DFT results

Within r²SCAN, Ni₁₄RhV (space group Amm2, no. 38) is found to have an energy above hull of 55 meV/atom, a cohesive energy of 4.72 eV/atom, a states at Fermi level of 1.15 per eV per atom, an unenhanced Sommerfeld coefficient of 43.5 mJ/(mol K²) and a density of 9.27 g/cm³.